Mg6Rh5In (space group Immm)
functional: r2SCAN
reflectance at a wavelength of 450 nm: 53 %
reflectance at a wavelength of 550 nm: 64 %
reflectance at a wavelength of 633 nm: 66 %
reflectance at a wavelength of 650 nm: 65 %

copper cadmium tin sulfide (Cu2CdSnS4) (space group Pmn21, no. 31), point defect Mg_Cu, growth conditions giving the lowest defect formation energy
functional: r²SCAN with HSE06 band edges
defect formation energy ΔH_D,q (q = +1, E_F = E_V): -0.21 eV
defect formation energy ΔH_D,q (q = 0, E_F = E_V): 0.91 eV
defect formation energy ΔH_D,q (q = -1, E_F = E_V): 2.31 eV

Al1 In1 Sb2 (space group R3m, no. 160), +1.5% (0001) biaxial strain
functional: PBEsol
average volume per atom: 32 A^3/atom

MoAs2 (space group C2/m)
functional: r2SCAN
⟨d⟩ from the Mo site to its 11 NNs: 2.802 Å

S6 Se4 Sn4 Ta1 (space group P3m1, no. 156)
functional: r²SCAN+rVV10
a: 3.669 Å
c-axis length: 30.36 Å
crystal density: 5.462 g/cm³
average distance from each atom to its closest neighbor: 2.598 Å

Tm2CdS4 thiospinel
functional: PBEsol
remark: 4f levels left out
theoretical band-gap energy: 1.0 eV
observed: band gap 2.4 eV (spinel)

Cr2 Fe2 Ni3 Pt1 (space group I4mm, no. 107)
functional: PBEsol
mean density of states in a window of roughly ±0.2 eV centred on E_F: 0.952 states/eV per atom
electron spin polarization in an energy window around E_F: -9.14 %
highest spin magnetic moment among all atomic sites: 2.529 Bohr magnetons

Fd-3m ScNi2 (110) on a F-43m ZnS (110) substrate
functional: r²SCAN+rVV10 with HSE06 band edges
remark: this method failed a lab check: a barrier's change between two metals on one substrate
electron Schottky barrier: 1.13 eV
hole Schottky barrier: 2.27 eV

Au1 In1 Sc1 (space group P63/mmc, no. 194)
functional: r2SCAN
C_abs/V of a small sphere in water (400–700 nm): 18 μm²/μm³
C_abs/V of a small sphere in water (700–1350 nm): 5.9 μm²/μm³

Hf1 In2 Zn1 (space group P4/mmm, no. 123)
functional: r2SCAN
hafnium 5d occupation number per atom: 3.5
occupied Hf 5d band center relative to the Fermi level: -2.40 eV
zinc 3d occupation number per atom: 9.9
occupied Zn 3d band center relative to the Fermi level: -7.82 eV
indium 5s occupation number per atom: 1.1
occupied In 5s band center relative to the Fermi level: -6.60 eV

In1 Pd6 Zn5 (space group Cmmm, no. 65)
functional: r2SCAN
ρλ product along the least favorable axis: 15.1 ×10⁻¹⁶ Ω m²

gadolinium indate (GdInO3) (space group P63cm, no. 185)
functional: r2SCAN
dE_g/dP: 14.9 meV/GPa
theoretical bandgap volume deformation potential α_V: -2.29 eV
theoretical direct band gap deformation potential ∂E_g,dir/∂ln V: -3.00 eV
d ln M/d ln V: 0.02
hydrostatic bulk modulus: 154 GPa

Ba2 Mn1 Pt3 Sb4 (space group P-4m2, no. 115)
functional: r²SCAN+rVV10
closest Pt–Sb contact distance: 2.69 Å
closest Mn–Sb contact distance: 2.76 Å
closest Ba–Sb contact distance: 3.58 Å

Fm-3m Ar (100)/Pbcn Rh2O3 (100) heterointerface
functional: r²SCAN+rVV10 with HSE06 band edges
band offset VBM(film) − VBM(substrate): -6.28 eV
band offset CBM(film) − CBM(substrate): 1.57 eV

Bi1 Rh1 Se1 (space group P213, no. 198)
functional: HSE06+SOC
thermoelectric power of the undoped crystal at 300 K with density-of-states scattering: 777 μV/K
thermoelectric power of the undoped crystal at 600 K with density-of-states scattering: 378 μV/K
thermoelectric power of the undoped crystal at 900 K with density-of-states scattering: 234 μV/K

CrSb2Se4 (space group C2/m)
functional: r²SCAN+rVV10
closest Cr–Se contact distance: 2.54 Å
closest Sb–Se contact distance: 2.63 Å

LaNbO4 (space group Cmc21)
functional: r2SCAN
lanthanum 5d occupation number per atom: 1.0
centre of gravity of the occupied La 5d states with respect to the top of the valence band: -2.44 eV
lanthanum 4f occupation number per atom: 0.2
centre of gravity of the occupied La 4f states with respect to the top of the valence band: -1.32 eV
niobium 4d occupation number per atom: 2.5
centre of gravity of the occupied Nb 4d states with respect to the top of the valence band: -3.46 eV

Al4 As4 Ge1 Si1 (space group Pmn21, no. 31)
functional: HSE06
magnetic moment per atom: 0.0 μB per atom

As3 Cl3 S2 Se1 (space group P1, no. 1), P1 atomic arrangement with 53% mixed pairs
functional: rVV10
average volume per atom: 25 A^3/atom

CuTa2Sb3 (space group P-4m2)
functional: LDA
lowest zone-center optical phonon frequency (negative if imaginary): 85.95 cm^-1

melilite-type Pb2ZnSi2O7
functional: r2SCAN
magnetic moment per atom: 0.0 μB per atom

wurtzite aluminum antimonide, point defect Sn_Sb, growth conditions giving the lowest defect formation energy
functional: r²SCAN+rVV10 with HSE06 band edges
energy of defect formation with the Fermi level at the gap centre: 0.36 eV

Fe1 Ga3 La1 (space group Pm-3m, no. 221)
functional: r2SCAN
electric field gradient V_zz at Ga: -13.2 ×10²¹ V/m²
EFG asymmetry parameter η at the Ga site: 0.08
magnitude of the Ga quadrupole coupling constant: 54.4 MHz
highest-frequency Ga NQR line: 27.3 MHz

Mo1 Pd1 Ti2 (space group Fm-3m, no. 225)
functional: r2SCAN
titanium 3d density of states at the Fermi energy per eV per titanium atom: 0.44
molybdenum 4d density of states at the Fermi energy per eV per molybdenum atom: 0.21
palladium 4d density of states at the Fermi energy per eV per palladium atom: 0.28

Au1 Pt1 Sr3 (space group Cmmm, no. 65)
functional: r2SCAN
ρλ product along the least favorable axis: 62.0 ×10⁻¹⁶ Ω m²

Cr3CoPd12 (space group P4/mmm)
functional: r2SCAN
density of electronic states at ε_F: 1.35 per eV per atom

Ga3Al (space group Pm-3m)
functional: PBEsol
remark: doubtful
⟨v_F⟩: 11.63 10⁵ m/s

La5RuIn (space group P4/mmm)
functional: r2SCAN
real part of the dielectric constant at a wavelength of 633 nm: -4.3
Im(ε) at 633 nm: 21

Li1 N4 Sr2 Tc1 (space group P21/m, no. 11)
functional: r2SCAN
electric field gradient V_zz at Li: 0.056 ×10²¹ V/m²
EFG asymmetry parameter η at the Li site: 0.29
magnitude of the Li quadrupole coupling constant: 0.054 MHz
highest-frequency Li NQR line: 0.028 MHz
electric field gradient V_zz at Tc: -3.05 ×10²¹ V/m²
EFG asymmetry parameter η at the Tc site: 0.84

In2 S6 Ta3 (space group R32, no. 155)
functional: r2SCAN
average volume per atom: 22 A^3/atom

Ca1 Mg1 Sc2 (space group P4mm, no. 99)
functional: r2SCAN
closest Sc–Mg contact distance: 3.17 Å
Sc–Sc nearest-neighbor distance: 3.20 Å
closest Ca–Mg contact distance: 3.46 Å

Bi2 In3 S7 (space group Cmc21, no. 36), neutral point defect V_In
functional: r²SCAN+rVV10
change in net spin moment caused by a single vacancy: 0.00 Bohr magnetons